Calculated properties

P4Pd2Sr (I4/mmm, No. 139) by OFR2 => cell volume V 269.0 Å³, number of formula units Z 2, volume per atom 19.22 Å³
C2HfTa (P4/mmm, No. 123) by DFT-LDA => volume of the conventional unit cell 45.22 Å³, number of formula units Z 1, volume per atom 11.31 Å³
NiPt2Ti (I-4m2, No. 119) by N12 => volume of the unit cell (Z = 2) 110.6 Å³
In2SeTe2 (Cc, No. 9) by r2SCAN+rVV10 => volume of the unit cell 678.8 Å³, number of atoms in the cell 20